Simulation summary

HSE run on Li4OBr2 (Fmmm, orthorhombic) finished: unit cell volume (28 atoms) = 420.1 Å³
GGA-PBEsol run on RhAl (R-3m, rhombohedral) finished: conventional cell volume (hexagonal axes, Z = 3) = 82.74 Å³, volume per atom = 13.79 Å³